| Compound | Symmetry | Case | Method | Remark | Result |
|---|---|---|---|---|---|
| Ta2NbMo | P4/mmm | - | r²SCAN | - | calculated VBM–CBM gap 0.00 eV |
| tetragonal TiAl (101)/cubic V3Ge (100) | - | - | r2SCAN+rVV10 | - | ideal work of separation 3.90 J m-2; shortest interfacial contact distance 2.60 Å; contact potential difference 0.212 eV |
| Sr3Ca3Pt3Ag2Au | C2 | - | r²SCAN | - | density of states within about 0.4 eV of the Fermi energy 0.383 states/eV per atom |
| scheelite-type CaMoO4 | - | point defect v_O, growth conditions giving the lowest defect formation energy | r2SCAN with HSE06 band edges | further charges may be stable | defect formation energy at mid-gap 0.84 eV |
| KBa15NpW7O40 | Cm | - | HSE | - | total magnetic moment per atom 0.00 μB/atom |
| Au7In2SnSb2 | C2/m, No. 12 | - | r²SCAN | - | ⟨V_Bader⟩(Au) 22.6 Å3; ⟨V_Bader⟩(In) 22.7 Å3; ⟨V_Bader⟩(Sn) 17.8 Å3; ⟨V_Bader⟩(Sb) 26.3 Å3 |
| Ca2Au2Pb | P4/mbm | (110) surface, ending in 2 Pb over Ca and, on the other side, ending in Ca over Au | r²SCAN | - | mean specific surface energy 0.83 J m-2; half the trace of the mean surface stress tensor (tensile positive) 0.7 N/m |
| Rb2La2USe6 | C2/m, No. 12 | - | r2SCAN+rVV10 | - | mh* (∥ b) 33 m_e |